DFT results

crystal, symmetry, functional, "E(trial's own order) − E(lowest order found, collinear or not) [meV per magnetic atom]", frozen-geometry noncollinear (NCL) energy gain [meV per magnetic atom], relative spin angle θ for the closest neighbors that are not collinear [deg], energy gain of noncollinear order over the lowest collinear state [meV per magnetic atom], energy lowering from the most stable planar or collinear to a non-coplanar spin structure [meV per magnetic atom], "ΔE = E(FM) − E(lowest order, noncollinear included) [meV per magnetic atom]"
MgMnTe2, P3m1, r2SCAN+rVV10, 7.7, 6.8, 120, 6.5, 0.0, 69